## 4H diamond (C) in P63/mmc, hexagonal
GGA-PBEsol results
unit-cell volume: 45.04 Å³
number of atoms in the cell: 8

## As1 Cd1 Ga1 S1 in R3m, rhombohedral
HSE results
unit cell volume (hexagonal axes, Z = 3): 289.0 Å³
volume per atom: 24.08 Å³

## Ga3 Mg4 Pt2 in C2/m, monoclinic
r²SCAN results
volume of the conventional unit cell (Z = 2): 319.6 Å³

## anti-K2NiF4-type Sr4Sb2O
r2SCAN+rVV10 results
unit cell volume (14 atoms): 423.8 Å³
volume per atom: 30.27 Å³

## Ca2 Pd2 Zn1 in Immm, orthorhombic
r²SCAN results
unit-cell volume (Z = 2): 212.1 Å³

## fcc Ar
rVV10 results
cell volume: 134.7 Å³
number of atoms in the cell: 4

## Au2 Sc1 Si2 Y1 in P3m1, trigonal
rev-vdW-DF2 results
unit cell volume (6 atoms): 113.2 Å³
volume per atom: 18.87 Å³

## inverse perovskite La3InN
optB88-vdW results
unit cell volume (5 atoms): 138.0 Å³
volume per atom: 27.59 Å³

## Hf2 Pb1 Se8 Zr1 in P3m1, trigonal
vdW-DF2 results
cell volume: 351.9 Å³
number of atoms in the cell: 12

## ScRh6P4 in P-6
r2SCAN+rVV10 results
unit cell volume: 152.5 Å³
number of formula units Z: 1

## Al5 Ni1 in P4/mmm, tetragonal
EAM (force field) results
conventional cell volume: 88.09 Å³
number of formula units Z: 1

## YCl in R-3m
r2SCAN+rVV10 results
unit-cell volume (hexagonal axes, Z = 6): 332.4 Å³

## La1 Nb1 O6 Pb2 in C2/m, monoclinic
HSE results
volume of the conventional unit cell (Z = 2): 310.8 Å³

## Ag1 Mn3 Nb1 O6 in R-3c, rhombohedral
PBE+U results
conventional cell volume (hexagonal axes, Z = 6): 849.4 Å³

## Ga2 La1 Sb1 in P4/mmm, tetragonal
TM results
unit cell volume: 93.29 Å³
number of formula units Z: 1

## Co1 Ir1 O8 Sc2 in Cmmm, orthorhombic
r2SCAN+U results
unit-cell volume: 271.4 Å³
number of atoms in the cell: 24

## Cl2 Fe2 O5 Sr3 in I4/mmm, tetragonal
r2SCAN+U+rVV10 results
unit cell volume: 367.7 Å³
number of atoms in the cell: 24
volume per atom: 15.32 Å³

## cubic LaScO3
LDA+U results
conventional cell volume (5 atoms): 63.29 Å³

## BeB4 in Im-3m
r²SCAN results
unit-cell volume (Z = 2): 69.70 Å³

## Ag1 Al1 Co1 Ta1 in F-43m, cubic
DFT-LDA results
volume of the conventional unit cell (16 atoms): 228.5 Å³

## Be3 Mn1 Se4 in P-43m, cubic
HSE results
remark: not the ground state
unit cell volume: 153.3 Å³
number of atoms in the cell: 8
volume per atom: 19.16 Å³

## Al3 As2 P1 in P3m1, trigonal
PBE+D3(BJ) results
volume of the conventional unit cell: 131.6 Å³
number of formula units Z: 1

## GeSi5C6 in P3m1
DFT-LDA results
cell volume (Z = 1): 125.9 Å³
volume per atom: 10.50 Å³

## Pt in Fm-3m, cubic
DFT-LDA results
cell volume: 59.40 Å³
number of atoms in the cell: 4

## Cu2 Ir2 Ni1 in C2/m, monoclinic
r²SCAN results
unit-cell volume: 126.9 Å³
number of atoms in the cell: 10
volume per atom: 12.69 Å³

## Al2 In1 Zr1 in P4/mmm, tetragonal
HSEsol+SOC results
volume of the conventional unit cell (Z = 1): 73.34 Å³

## Cu2CdCl4 in P-42m
r2SCAN+D3(BJ) results
unit cell volume: 158.7 Å³
number of formula units Z: 1

## Ba2Sr2Sn3Si5 in Cm
r²SCAN results
unit cell volume: 684.8 Å³
number of formula units Z: 2

## In2 O6 Sn1 Zn1 in P-6m2, hexagonal
GGA-PBEsol results
cell volume: 126.6 Å³
number of atoms in the cell: 10

## rock-salt ZrC in Fm-3m
r²SCAN results
unit cell volume: 104.6 Å³
number of formula units Z: 4

## Ca2 O7 Ta2 in C2/m, monoclinic
HSE results
unit-cell volume (Z = 2): 354.2 Å³

## Ag1 Au2 Sn1 in F-43m, cubic
PBE+D3(BJ) results
cell volume V (16 atoms): 302.5 Å³